{"compound": "Co3OF5", "space_group": "P21", "method": "r2SCAN+U", "electron density-of-states effective mass [m₀]": 28, "Nc at 300 K [cm^-3]": 3.7e+21, "gap to the next-higher conduction band in the same spin channel [eV]": 0.18, "hole effective mass mp* [m₀]": 31, "mdh* [m₀]": 21, "VB effective density of states at 300 K [cm^-3]": 2.4e+21}
{"compound": "monoclinic Mo9O26", "space_group": "P2/c", "method": "r2SCAN+U", "electron density-of-states effective mass [m₀]": 1.3, "Nc at 300 K [cm^-3]": 3.6e+19, "gap to the next-higher conduction band in the same spin channel [eV]": 0.00, "separation between the spin-up and spin-down conduction band minima [eV]": 0.07, "hole effective mass mp* [m₀]": 0.30, "mdh* [m₀]": 1.5}
{"compound": "NaNb3O8 (sodium triniobate)", "space_group": "Ibam", "method": "DFT-r2SCAN", "electron density-of-states effective mass [m₀]": 2.8, "Nc at 300 K [cm^-3]": 1.2e+20, "CB1–CB2 separation [eV]": 0.72, "hole effective mass mp* [m₀]": 1.7, "mdh* [m₀]": 6.3, "VB effective density of states at 300 K [cm^-3]": 3.9e+20}
{"compound": "SrOsTeO6", "space_group": "P312", "method": "DFT-r2SCAN", "electron density-of-states effective mass [m₀]": 16, "Nc at 300 K [cm^-3]": 1.5e+21, "gap to the next-higher conduction band in the same spin channel [eV]": 0.09, "hole effective mass mp* [m₀]": 2.0, "mdh* [m₀]": 4.4, "VB effective density of states at 300 K [cm^-3]": 2.3e+20}